Formula; Space group; Case; Method; Remark; Result
AgCu4Pd; F-43m; -; r²SCAN; -; "shear modulus 53.9 GPa; Young's modulus 144 GPa; Poisson ratio 0.34; density 9.91 g/cm³; hydrostatic bulk modulus 148 GPa; universal anisotropy index 0.19"
Sn3TeSe8; R-3m; -; r²SCAN+rVV10; -; "nearest neighbours (Sn–Se) 2.72 Å; nearest neighbours (Te–Se) 2.80 Å"
IrPtSn4Sr2; Amm2; -; r²SCAN; -; bulk modulus 65 GPa
B2C2Sr; P4/mbm; -; r²SCAN; -; net magnetic moment 0.00 μB per atom
FePdSi; P4/nmm; -; HSE06; -; calculated band gap 0.00 eV
chalcopyrite GeMgSb2; -; -; r²SCAN+rVV10; -; "mean phonon frequency (Mg) 228 cm-1; mean phonon frequency (Ge) 173 cm-1; mean phonon frequency (Sb) 112 cm-1"
Au5CaLa4; P4/mmm; -; r²SCAN; -; "wavelength (dip in reflectance) 390 nm; reflectance (dip in reflectance) 23 %"
Cu6Se8SnW; F-43m; point defect H_i, under the most favorable growth conditions for the defect; r²SCAN with HSE06 band edges; -; formation energy with Fermi level in mid gap 1.39 eV
C5H5AgClN5O4; P-1; -; r²SCAN + SOC; -; r2SCAN gap with the coupling 3.31 eV
I4_1/amd Sn(100)/P-43m Cu3TaSe4(110); -; -; r²SCAN+rVV10 with HSE06 band edges; this method failed a lab check: a barrier's change between two metals on one substrate; "electron barrier 1.45 eV; hole barrier 0.94 eV"
LiTl2MnI6; P-1; -; HSE06; -; calculated band gap 0.10 eV
monolayer ZrSe2 on Tl(0001); -; -; r²SCAN+rVV10 with HSE06 band edges; this method failed a lab check: a barrier's change between two contacts, against spectra; "electron barrier 0.209 eV; hole barrier 0.833 eV"